Computed values

crystal, symmetry, theory, result
monoclinic Li2Sn3Br8, "C2/m, monoclinic", r²SCAN+rVV10, ΔE_hull 58 meV atom⁻¹; E_coh per atom 3.01 eV atom⁻¹; density 4.10 g/cc; formation energy with SOC -1.042 eV atom⁻¹
YPd2In5, Immm, r2SCAN, volume per atom 22 A^3/atom